Calculated properties

| Compound | Space group | Case | Theory | Remark | Result |
|---|---|---|---|---|---|
| Ta2O5 | Pbam | holes | HSE06+SOC | The holes are so heavy that they may hop rather than move in bands, which the calculation assumes | Seebeck coefficient α for a doping density of 1e+18/cm³ at 600 K 793 μV K⁻¹; Seebeck coefficient α for a doping density of 1e+19/cm³ at 600 K 594 μV K⁻¹; Seebeck coefficient α for a doping density of 1e+20/cm³ at 600 K 396 μV K⁻¹; Seebeck coefficient α for a doping density of 1e+21/cm³ at 600 K 202 μV K⁻¹ |
| HfTiS4 | P2/m | electrons | HSE06+SOC | - | Seebeck coefficient α for a doping density of 1e+18/cm³ at 600 K -689 μV K⁻¹; Seebeck coefficient α for a doping density of 1e+19/cm³ at 600 K -491 μV K⁻¹; Seebeck coefficient α for a doping density of 1e+20/cm³ at 600 K -300 μV K⁻¹; Seebeck coefficient α for a doping density of 1e+21/cm³ at 600 K -140 μV K⁻¹ |
| Lu2O4 | C2/m | conduction electrons | r²SCAN+SOC | - | Seebeck coefficient α for a doping density of 1e+18/cm³ at 600 K -800 μV K⁻¹; Seebeck coefficient α for a doping density of 1e+19/cm³ at 600 K -602 μV K⁻¹; Seebeck coefficient α for a doping density of 1e+20/cm³ at 600 K -403 μV K⁻¹; Seebeck coefficient α for a doping density of 1e+21/cm³ at 600 K -207 μV K⁻¹ |
| SnCdAg2Se3S | Cm | p-type carriers | r²SCAN+SOC | The undoped crystal's own electrons and holes change the coefficient by 10 μV/K or more up to 10¹⁹ per cm³ at 600 K and up to 10²⁰ at 900 K, and the second set's often at heavier doping and lower temperature too. Those values, of which some even have their sign reversed, hang on the gap, and on giving electrons and holes the same relaxation time. r2SCAN usually makes a gap too narrow. HSE06 gives these bands a gap of 0.81 eV | Seebeck coefficient α for a doping density of 1e+18/cm³ at 600 K -77 μV K⁻¹; Seebeck coefficient α for a doping density of 1e+19/cm³ at 600 K 370 μV K⁻¹; Seebeck coefficient α for a doping density of 1e+20/cm³ at 600 K 258 μV K⁻¹; Seebeck coefficient α for a doping density of 1e+21/cm³ at 600 K 126 μV K⁻¹ |
| In2CuAgTe4 | I-42m | conduction electrons | HSE06+SOC | - | Seebeck coefficient α for a doping density of 1e+18/cm³ at 600 K -316 μV K⁻¹; Seebeck coefficient α for a doping density of 1e+19/cm³ at 600 K -182 μV K⁻¹; Seebeck coefficient α for a doping density of 1e+20/cm³ at 600 K -95 μV K⁻¹ |
| double perovskite MoCaBa2O6 | - | conduction electrons | HSE06+SOC | - | Seebeck coefficient α for a doping density of 1e+18/cm³ at 600 K -687 μV K⁻¹; Seebeck coefficient α for a doping density of 1e+19/cm³ at 600 K -489 μV K⁻¹; Seebeck coefficient α for a doping density of 1e+20/cm³ at 600 K -294 μV K⁻¹; Seebeck coefficient α for a doping density of 1e+21/cm³ at 600 K -122 μV K⁻¹ |
| TaS3 | P21/m | p-type carriers | HSE06+SOC | - | Seebeck coefficient α for a doping density of 1e+18/cm³ at 600 K 132 μV K⁻¹; Seebeck coefficient α for a doping density of 1e+19/cm³ at 600 K 472 μV K⁻¹; Seebeck coefficient α for a doping density of 1e+20/cm³ at 600 K 301 μV K⁻¹; Seebeck coefficient α for a doping density of 1e+21/cm³ at 600 K 110 μV K⁻¹ |
| CaSr2TeO6 | P21/c | conduction electrons | r²SCAN+SOC | - | Seebeck coefficient α for a doping density of 1e+18/cm³ at 600 K -504 μV K⁻¹; Seebeck coefficient α for a doping density of 1e+19/cm³ at 600 K -308 μV K⁻¹; Seebeck coefficient α for a doping density of 1e+20/cm³ at 600 K -135 μV K⁻¹; Seebeck coefficient α for a doping density of 1e+21/cm³ at 600 K -74 μV K⁻¹ |